First-principles data

| crystal | symmetry | method | mean-field transition temperature TMF [K] | TCW [K] | total magnon bandwidth W_mag [meV] | spin-wave velocity vsw (maximum) [km/s] |
|---|---|---|---|---|---|---|
| V2I3Br3 | Pm | r2SCAN+U+rVV10 | 41 | 22 | 19 | 4.6 |